First-principles data

r2SCAN on a learned potential's paths predicts that V$_\text{Mg}$ migration in hexagonal Laves phase CaMg$_{2}$ (path: the easiest) has a migration barrier of 0.56 eV.

DFT-r2SCAN predicts that holmium hexaboride (HoB$_{6}$) [Pm$\bar{3}$m] has a mean Bader basin volume (Ho) of 15.7 Å³ and a mean Bader basin volume (B) of 8.7 Å³.

r2SCAN+rVV10 gives Cmcm CaSO4(010) on Fm-3m BaS(100) a work of separation of 0.29 J/m², a shortest distance across of 2.82 Å and an interface dipole of 0.23 eV.

DFT-r2SCAN predicts that ilmenite sodium antimonate (no spin) has a density of 4.94 g/cm³ and a cohesive energy of 4.22 eV/atom. Measurements on NaSbO3 (brizziite, R-3) find a density of 4.82 g/cm³ (specific gravity).

DFT-r2SCAN gives La$_{3}$Zn$_{2}$In$_{3}$ [Cmcm] a calculated band gap of 0.00 eV.

r2SCAN with spin–orbit coupling predicts that electrons in half-Heusler ScNiBi [F-43m] (remark: The undoped crystal's own electrons and holes change the coefficient by 10 μV/K or more up to 10¹⁹ per cm³ at 300 K, up to 10²⁰ at 600 K and up to 10²⁰ at 900 K, and the second set's often at heavier doping and lower temperature too. Those values, of which some even have their sign reversed, hang on the gap, and on giving electrons and holes the same relaxation time. HSE06 gives these bands a gap of 0.18 eV) has a Seebeck coefficient at 600 K (doping 1e+18 per cm³) of 1 μV/K, a Seebeck coefficient at 600 K (doping 1e+19 per cm³) of -71 μV/K, a Seebeck coefficient at 600 K (doping 1e+20 per cm³) of -269 μV/K and a Seebeck coefficient at 600 K (doping 1e+21 per cm³) of -120 μV/K.

r2SCAN, from the elastic constants predicts that CuAu-ordered InAlAs2 [P-4m2] has a longitudinal sound speed of a polycrystal of 4.90 km/s, a shear sound speed of a polycrystal of 2.75 km/s and a Debye temperature from the elastic constants of 307 K.

r2SCAN+rVV10 gives BaMg$_{2}$Se$_{3}$ [Immm] a mean Bader charge (Ba) of 1.49 e, a mean Bader charge (Mg) of 1.67 e and a mean Bader charge (Se) of -1.61 e.

r2SCAN+D3(BJ) predicts that tetragonal scheelite bismuth vanadate has a lowest optical phonon at the zone centre (negative if imaginary) of 63.67 cm⁻¹, a mean electronic relative permittivity of 6.500, a long-wavelength refractive index (mean over directions) of 2.550 and a birefringence (extraordinary less ordinary index) of -0.202. When BiVO4 (phase not stated) is measured, the refractive index is 2.45 (at 670 nm, mean index).

phonons alone in r2SCAN, at 300 K gives Ni$_{2}$GaGe [Pmm2] (spin-orbit: if heavy) a phonon-limited resistivity at 300 K in r2SCAN, with any correction for spin-orbit coupling of 14.44 μΩ cm and a mean free path of electrons at 300 K in r2SCAN, with any correction for spin-orbit coupling of 9.3 nm.

DFT-r2SCAN gives SrNi$_{3}$As$_{2}$ [C2/m] an interband ε2 (3 eV) of 7.4 and an interband ε2 (5 eV) of 6.4.

DFT-r2SCAN predicts that potassium yttrium pentafluoride (K$_{2}$YF$_{5}$) [Pnma] (at 300 K) has a frequency below which heat is carried (50%) of 48 cm-1 and a frequency below which heat is carried (90%) of 191 cm-1.

r2SCAN+rVV10 with HSE06 band edges predicts that an As vacancy (V$_\text{As}$) in CdIn$_{4}$As$_{4}$S [R3m] (site 3a at 0 0 0.95) (remark: further charges may be stable) has a transition level above valence band (+1/0) of 0.47 eV and a transition level below conduction band (+1/0) of 0.00 eV.

DFT-r2SCAN gives BaAu2Sn2 [P4/nmm] a field gradient Vzz (Ba) of 2.66 ×10²¹ V/m², a field gradient's asymmetry (Ba) of 0.00, a quadrupole coupling size (Ba) of 15.2 MHz and a highest NQR line (Ba) of 7.58 MHz.

PBEsol+U predicts that CdSnSSe [P-6m2] has a lowest optical phonon at the zone centre (negative if imaginary) of 34.61 cm⁻¹.

DFT-r2SCAN predicts that NaCaYCdF8 [I-4m2] has a nearest neighbours (Y–F) of 2.28 Å, a nearest neighbours (Cd–F) of 2.34 Å, a nearest neighbours (Ca–F) of 2.35 Å and a nearest neighbours (Na–F) of 2.39 Å.